Simulation summary

According to PBEsol, Ti$_{3}$ScN$_{4}$ in R-3m has a unit-cell volume (hexagonal axes) of 232.3 Å³ and a number of formula units Z of 3.

According to r2SCAN, cubic double perovskite TaPb$_{2}$ScO$_{6}$ has a unit cell volume (Z = 4) of 540.5 Å³.

According to PBEsol, Zr2AgNi3In2 in P-4m2 has a unit cell volume of 128.4 Å³ and a number of atoms in the cell of 8.

At the r2SCAN level, AuRuO3 in C2/m shows a conventional cell volume of 291.2 Å³ and a number of atoms in the cell of 20.

At the r²SCAN+D3(BJ) level, MgTe in R-3m shows a unit cell volume (hexagonal axes, Z = 6) of 393.6 Å³.

At the r²SCAN+rVV10 level, Sn$_{2}$Cd$_{2}$AsSb$_{3}$ in C2 shows a cell volume of 523.1 Å³ and a number of atoms in the cell of 16.

According to PET-OMAD-S (machine-learned potential), RbKCsRhH6 in P3m1 has a volume of the conventional unit cell (Z = 1) of 220.6 Å³.

According to PBEsol, Ga$_{3}$PtCe in I-4m2 has a cell volume (Z = 2) of 183.2 Å³.

At the LDA level, Ga$_{2}$CdS$_{4}$ in P-42m shows a cell volume V of 150.5 Å³, a number of atoms in the cell of 7 and a volume per atom of 21.50 Å³.

According to r2SCAN, Fe4InGaN2 in P-6m2 (remark: doubtful) has a cell volume (8 atoms) of 91.52 Å³.

At the r²SCAN+D3(BJ) level, BeRbCl$_{3}$ in Cmc2$_{1}$ shows a conventional cell volume (20 atoms) of 510.2 Å³.

According to PBEsol, rock-salt NaBr has a conventional cell volume (8 atoms) of 209.0 Å³.